First-principles data

- C15H16N2O2 in P-1, triclinic: r²SCAN+rVV10 energy above the ground-state hull 168 meV atom⁻¹, cohesive energy (E_coh) 4.97 eV atom⁻¹, volumetric mass density 1.33 g/cc
- Ba2YbRuO6 in Fm-3m, cubic: DFT-r2SCAN energy above the ground-state hull 0.0 meV atom⁻¹, cohesive energy (E_coh) 5.60 eV atom⁻¹, volumetric mass density 7.51 g/cc